Computed values

formula, symmetry, method, result
massicot (plumbous oxide), -, "r2SCAN+rVV10, an upper bound", stabilisation energy of the polar phase relative to the non-polar reference 0.0 meV atom⁻¹; polarization switching barrier 0.0 meV atom⁻¹
AgZnScS3 (silver zinc scandium sulfide), R3m, DFT (PBEsol), stabilisation energy of the polar phase relative to the non-polar reference 5.8 meV atom⁻¹; polarization switching barrier 25.8 meV atom⁻¹
MoO2(OH)2·H2O, C2, "r2SCAN+D4, an upper bound", stabilisation energy of the polar phase relative to the non-polar reference 211.0 meV atom⁻¹